r2SCAN meta-GGA gives Sr₂MgZrS₅ (Cmc2₁) a quadrupole coupling size (Zr) of 25.7 MHz and a highest NQR line (Zr) of 7.28 MHz. r2SCAN+rVV10 gives C₂H₈ClNS (P2₁/c) a quadrupole coupling size (S) of 39.0 MHz, a highest NQR line (S) of 21.1 MHz, a field gradient Vzz (Cl) of 1.72 ×10²¹ V/m², a field gradient's asymmetry (Cl) of 0.33, a quadrupole coupling size (Cl) of 3.40 MHz and a highest NQR line (Cl) of 1.73 MHz.